| Compound | Space group | System | Theory | Result | experimental value |
|---|---|---|---|---|---|
| B2 RhY | - | - | DFT-PBEsol | mean linear thermal expansion coefficient at 300 K 9.471 10⁻⁶/K; mean Grüneisen parameter at 300 K 1.647; heat capacity at constant pressure at 300 K 49.54 J/(mol K); entropy at 298.15 K 77.94 J/(mol K) | - |
| triclinic F$_{6}$GaPd | P$\bar{1}$, No. 2 | - | DFT (r2SCAN) | isochoric heat capacity (50 K) 26.4 J/(mol K); isochoric heat capacity (100 K) 76.0 J/(mol K); isochoric heat capacity (200 K) 137.6 J/(mol K); isochoric heat capacity (298 K) 164.8 J/(mol K); isochoric heat capacity (600 K) 189.6 J/(mol K); isochoric heat capacity (1000 K) 196.0 J/(mol K) | - |
| monoclinic NiSe$_{7}$Ta$_{2}$ | C2/m, No. 12 | - | r2SCAN+rVV10 | energy above hull 10 meV/atom; cohesive energy 4.75 eV/atom; states at Fermi level 0.12 per eV per atom; unenhanced Sommerfeld coefficient 2.7 mJ/(mol K²); density 7.48 g/cm³; formation energy with spin-orbit coupling -0.694 eV/atom | - |
| cubic Cr$_{2}$Te$_{4}$Zn | Fd$\bar{3}$m, No. 227 | - | r2SCAN+rVV10 | isochoric heat capacity (50 K) 62.3 J/(mol K); isochoric heat capacity (100 K) 121.1 J/(mol K); isochoric heat capacity (200 K) 157.5 J/(mol K); isochoric heat capacity (298 K) 166.6 J/(mol K); isochoric heat capacity (600 K) 172.2 J/(mol K); isochoric heat capacity (1000 K) 173.6 J/(mol K) | - |
| AlB2-type ZrB2 | P6/mmm | - | DFT (r2SCAN) | vibrational entropy (50 K) 0.6 J/(mol K); vibrational entropy (100 K) 4.8 J/(mol K); vibrational entropy (200 K) 19.8 J/(mol K); vibrational entropy (298 K) 36.0 J/(mol K); vibrational entropy (600 K) 76.5 J/(mol K); vibrational entropy (1000 K) 111.9 J/(mol K) | standard entropy 35.9 J/(mol K) (298 K) |
| hexagonal CoPTeZr$_{2}$ | P6$_{3}$/mmc, No. 194 | - | DFT (r2SCAN) | energy above hull 43 meV/atom; cohesive energy 5.42 eV/atom; states at Fermi level 0.36 per eV per atom; unenhanced Sommerfeld coefficient 4.25 mJ/(mol K²); density 7.10 g/cm³; formation energy with spin-orbit coupling -1.060 eV/atom | - |
| tetragonal MgN$_{4}$Ta$_{2}$ | I$\bar{4}$2d, No. 122 | - | PET-MAD, harmonic, on a structure that the potential relaxed and DFT didn't | ratio of the lowest phonon gap's upper edge to its lower (1 if there is no gap) by a learned potential 1.02; zero-point energy by a learned potential 73.3 meV per atom; vibrational entropy at 298 K by a learned potential 130.2 J/(mol K) | - |
| Sc2Rh5GeSi2 | P4/mbm | - | DFT (r2SCAN) | energy above hull 74 meV/atom; cohesive energy 5.81 eV/atom; states at Fermi level 0.42 per eV per atom; unenhanced Sommerfeld coefficient 9.9 mJ/(mol K²); density 8.13 g/cm³ | - |
| CaIn2O2 | P-3m1 | - | PET-MAD, harmonic, on a structure that the potential relaxed and DFT didn't | ratio of the lowest phonon gap's upper edge to its lower (1 if there is no gap) by a learned potential 1.04; zero-point energy by a learned potential 35.3 meV per atom; vibrational entropy at 298 K by a learned potential 173.5 J/(mol K) | - |
| Sr6ScAl(BO3)6 | R-3 | element: Sr | r2SCAN, harmonic | ratio of the lowest phonon gap's upper edge to its lower (1 if there is no gap) by r2SCAN 1.18; zero-point energy by r2SCAN 90.9 meV per atom; vibrational entropy at 298 K by r2SCAN 550 J/(mol K); mean frequency of Sr's vibrations by r2SCAN 141 cm⁻¹; mean force constant of Sr by r2SCAN 123 N/m; root-mean-square displacement of Sr along one axis at 0 K by r2SCAN 0.0395 Å | - |
| orthorhombic O$_{10}$Ru$_{3}$Sr$_{4}$ | Cmce, No. 64 | - | DFT (r2SCAN) | energy above hull 0.0 meV/atom; cohesive energy 5.38 eV/atom; states at Fermi level 0.16 per eV per atom; unenhanced Sommerfeld coefficient 6.5 mJ/(mol K²); density 6.20 g/cm³ | - |
| Ni3Sn4 with Zn on 2 of 9 Ni sites | - | - | DFT (r2SCAN) | volume change on forming from the elements -10.0 %; heat of formation -0.176 eV/atom; energy above competing phases 0.023 eV/atom | - |
| AlFe$_{3}$ | - | (10-10) film, ~9 Å slab cut parallel to {10-10} of the hexagonal parent structure, with Ni occupying the outermost Fe sites | PBEsol+DMFT | electronic heat capacity coefficient γ 100.24 mJ/(mol K²) | - |
| Cu3Al | Immm | - | DFT (r2SCAN) | energy above hull 2 meV/atom; cohesive energy 4.01 eV/atom; states at Fermi level 0.30 per eV per atom; unenhanced Sommerfeld coefficient 2.84 mJ/(mol K²); density 7.50 g/cm³ | - |
| Ti4GaC2 | P63/mmc | - | r2SCAN, harmonic, at constant volume | harmonic heat capacity at 298 K by r2SCAN 135.8 J/(mol K) | - |
| rhombohedral In$_{3}$Se$_{8}$TiZr$_{3}$ | R$\bar{3}$m, No. 166 | - | r2SCAN+rVV10 | energy above hull 68 meV/atom; cohesive energy 4.64 eV/atom; states at Fermi level 0.39 per eV per atom; unenhanced Sommerfeld coefficient 13.8 mJ/(mol K²); density 5.67 g/cm³ | - |
| tetragonal AgAuIn$_{4}$ | P4/mmm, No. 123 | - | DFT (r2SCAN) | energy above hull 4 meV/atom; cohesive energy 2.83 eV/atom; states at Fermi level 0.32 per eV per atom; unenhanced Sommerfeld coefficient 4.56 mJ/(mol K²); density 8.86 g/cm³; formation energy with spin-orbit coupling -0.193 eV/atom | - |
| tetragonal CrRh$_{4}$ | I4/m, No. 87 | - | PBEsol+DMFT | electronic heat capacity coefficient γ 33.850 mJ/(mol K²) | - |
| tetragonal CrMn | P4/nmm, No. 129 | - | PBEsol+DMFT | electronic heat capacity coefficient γ 9.136 mJ/(mol K²) | - |
| orthorhombic HIOSr | Pnma, No. 62 | - | DFT (r2SCAN) | vibrational entropy (50 K) 24.4 J/(mol K); vibrational entropy (100 K) 54.0 J/(mol K); vibrational entropy (200 K) 96.4 J/(mol K); vibrational entropy (298 K) 126.4 J/(mol K); vibrational entropy (600 K) 185.6 J/(mol K); vibrational entropy (1000 K) 231.2 J/(mol K) | - |
| tetragonal Hf$_{2}$In$_{4}$Y | I4/mmm, No. 139 | - | DFT (r2SCAN) | energy above hull 20 meV/atom; cohesive energy 4.16 eV/atom; states at Fermi level 0.43 per eV per atom; unenhanced Sommerfeld coefficient 7.07 mJ/(mol K²); density 9.14 g/cm³; formation energy with spin-orbit coupling -0.385 eV/atom | - |
| monoclinic Au$_{2}$Ir$_{3}$La$_{4}$Rh | Cm, No. 8 | - | PBEsol+DMFT | electronic heat capacity coefficient γ 14.81 mJ/(mol K²) | - |
| ZrNbAs2 | P-6m2 | - | PBEsol+DMFT | electronic heat capacity coefficient γ 6.588 mJ/(mol K²) | - |
| monoclinic Cd(H$_{2}$PO$_{4}$)$_{2}$·2H$_{2}$O | P2$_{1}$/c, No. 14 | - | r2SCAN+rVV10 | isochoric heat capacity (50 K) 55 J/(mol K); isochoric heat capacity (100 K) 111 J/(mol K); isochoric heat capacity (200 K) 195 J/(mol K); isochoric heat capacity (298 K) 256 J/(mol K); isochoric heat capacity (600 K) 370 J/(mol K); isochoric heat capacity (1000 K) 435 J/(mol K) | - |